First-principles data

r2SCAN+rVV10 gives amorphous Al85W15 oxide (remark: a learned potential made the glass) a harmonic vibrational heat capacity per unit mass at 500 K of 0.728 J g⁻¹ K⁻¹ and a harmonic vibrational heat capacity per unit mass at 600 K of 0.765 J g⁻¹ K⁻¹.